crystal	symmetry	case	functional	remark	result
Pb0.75V0.25O	P4/nmm	random alloy	r2SCAN+rVV10	-	mean absolute spin magnetic moment within V atomic spheres 1.75 μ_B
In₅P₃S₃	Pmm2	-	G0W0 from HSE06	-	minimum direct G0W0 band gap (HSE06 starting point) 2.05 eV; difference between the lowest direct and fundamental band gaps (E_dir − Eg) from G₀W₀ on top of HSE06 0.00 eV
Ti3PdPt2Zn2Al	Amm2	-	r2SCAN	-	logarithmic volume derivative of the magnetic moment 1.37; bulk modulus 164 GPa
La₂CoNi₃	R3̄m	-	r2SCAN	-	largest magnetic moment from the spin density integrated over an atomic sphere 1.27 μ_B
Cd3MgS3Se	R3m	-	HSE06	-	computed energy band gap 2.46 eV
U2OsC2	I4/mmm	-	r2SCAN	-	real permittivity ε′ at 633 nm 0.98; absorptive part ε2 of the complex permittivity for 633 nm light 22
Pd₆Cu₂Zn	Fmmm	-	r2SCAN	-	palladium 4d density of states at the Fermi energy per eV per palladium atom 0.64; copper 3d density of states at the Fermi energy per eV per copper atom 0.29; zinc 3d density of states at the Fermi energy per eV per zinc atom 0.006
Ba₃Y₂Cu₂PtO₁₀	C2/m	-	r2SCAN shifted to the HSE06 gap	-	refractive index extrapolated to infinite wavelength 2.05; electronic contribution to the dielectric constant 4.21; n at 589 nm 2.10; Δn(λ → ∞) 0.115; birefringence at 589 nm 0.140; Abbe value 28
Ag2Mg3(AsO4)3	C2/c	-	HSE06	-	largest sphere-integrated Ag moment magnitude 0.51 μ_B; largest sphere-integrated O moment magnitude 0.12 μ_B
Cs3RbAu2Sb2	Pm	-	PBEsol	-	electron effective mass 0.50 mₑ
Ti₂Pd₄Cu₃	C2/m	-	r2SCAN	-	real permittivity ε′ at 633 nm 4.0; absorptive part ε2 of the complex permittivity for 633 nm light 26
BaZnGaF₇	P2₁/c	O substituting for F, 4e Wyckoff site, (x, y, z) = (0.02, 0.52, 0.73)	r2SCAN with HSE06 band edges	-	charge-state transition level (+/0) referenced to the VBM 1.36 eV; charge-state transition level (+/0) under the CBM 6.04 eV; charge-state transition level (0/-) referenced to the VBM 3.14 eV; charge-state transition level (0/-) under the CBM 4.26 eV
film of HfO₂ (100) [P4₂/nmc] on BeF₂ (101̄0) [P3₁21]	-	-	r2SCAN+rVV10	-	smallest cross-interface atomic separation 1.55 Å
Rh6ZnAl5	Cmmm	-	r2SCAN	-	ε2 at 0.5 eV excluding the intraband (Drude) term 13; ε2 at 0.75 eV excluding the intraband (Drude) term 15; ε2 at 1 eV excluding the intraband (Drude) term 21; ε2 at 1.25 eV excluding the intraband (Drude) term 23; ε2 at 1.5 eV excluding the intraband (Drude) term 21; ε2 at 2 eV excluding the intraband (Drude) term 16
SrCu₆Ge₂	P4/mmm	-	r2SCAN	-	CIELAB lightness L* 82; CIE 1976 a* coordinate -3; CIELAB yellow-blue coordinate b* 5; CIELAB chroma 6
Zr₅AgSn₃(0001)	P6₃/mcm	top layer ZrAg (out of Zr₂Ag), then Zr₃Sn₃ and, on the other side, top layer Zr (out of Zr₂Ag), then Zr₃Sn₃	r2SCAN	-	γ_avg 1.55 J/m^2; azimuthally averaged mean surface stress (tensile > 0) 1.4 N/m
SrAg₂Al	R3̄m	-	r2SCAN	-	aluminum electric field gradient (Vzz) 2.53 ×10²¹ V/m²; asymmetry parameter of the electric field gradient at Al 0.00; modulus of the aluminum nuclear quadrupole coupling e²Qq/h 8.95 MHz; highest-frequency Al NQR line 2.69 MHz
SrSn₂Te₃	P3̄m1	-	PBEsol	-	computed energy band gap 0.57 eV
BaY₂GeN₄	Cmcm	-	r2SCAN	-	5p-projected electron count per Ba site in the occupied bands 5.9; normalized first moment of the occupied Ba 5p projected density of states about the VBM -12.03 eV; 4d-projected electron count per Y site in the occupied bands 1.5; normalized first moment of the occupied Y 4d projected density of states about the VBM -1.94 eV; 4s-projected electron count per Ge site in the occupied bands 1.0; normalized first moment of the occupied Ge 4s projected density of states about the VBM -10.43 eV
vacancy-ordered double perovskite Cs₂PdBr₆	-	-	r2SCAN+rVV10	-	atomic volume 32.7 A^3/atom
ZnGa₄P₄S	R3m	-	HSE06	-	electron effective mass 0.34 mₑ
ScCoGa	P6₃/mmc	-	r2SCAN	-	largest magnetic moment from the spin density integrated over an atomic sphere 1.37 μ_B
Sc₆Ge₂AsSe₃	C2/m	-	r2SCAN	-	4s-projected electron count per As site in the occupied bands 1.6; occupied As 4s band centre relative to EF -11.45 eV; 4p-projected electron count per As site in the occupied bands 4.1; occupied As 4p band centre relative to EF -3.26 eV; 4p-projected electron count per Se site in the occupied bands 4.8; occupied Se 4p band centre relative to EF -4.56 eV
MnSi₂(1 0 0)	P4/mmm	top layer a half-occupied layer of Si, then Mn	r2SCAN	-	vertical relaxation of surface silicon (negative towards the centre of the slab) -0.17 Å
CdZn₂Se₃	Cc	-	r2SCAN+SOC	-	intrinsic electrical conductivity divided by the relaxation time at 900 K 0.00069 ×10¹⁸ per Ω m s
Mg₃Sc₄N₆	R3̄m	-	r2SCAN	-	atomic volume 11.7 A^3/atom
SrFeP₂O₇	P2₁/c	calculated at 300 K	r2SCAN+U	-	κph ∥ a 2.5 W/(m·K); lattice thermal conductivity along [010] 2.3 W/(m·K); κL along c 1.8 W/(m·K)
CuGaSeS	I2₁2₁2₁	Pr substituting for Cu, in the growth limit that most favours this defect	r2SCAN with HSE06 band edges	further charges may be stable	ΔHf (EF = E_VBM + Eg/2) 2.88 eV
ZnO	P3m1	p-type conduction	r2SCAN+SOC	The undoped crystal's own electrons and holes change the coefficient by 10 μV/K or more up to 10¹⁸ per cm³ at 900 K, and the second set's often at heavier doping and lower temperature too. Those values hang on the gap, and on giving electrons and holes the same relaxation time. r2SCAN usually makes a gap too narrow. HSE06 gives these bands a gap of 2.44 eV	600 K Seebeck coefficient when doped to 1e+18 carriers per cubic centimeter 746 μV/K; 600 K Seebeck coefficient when doped to 1e+19 carriers per cubic centimeter 548 μV/K; 600 K Seebeck coefficient when doped to 1e+20 carriers per cubic centimeter 352 μV/K; 600 K Seebeck coefficient when doped to 1e+21 carriers per cubic centimeter 171 μV/K
In(NO3)3·5H2O	C2/c	-	r2SCAN+rVV10	-	1s-projected electron count per H site in the occupied bands 0.4; normalized first moment of the occupied H 1s projected density of states about the VBM -7.26 eV; 2p-projected electron count per O site in the occupied bands 4.7; normalized first moment of the occupied O 2p projected density of states about the VBM -3.36 eV
LaAu4Al3	P4/mmm	-	HISS	-	K0 102 GPa
Sr₅Ru₃	P3̄	-	r2SCAN	the magnetic order is undecided	net spin moment 0.07 μB/atom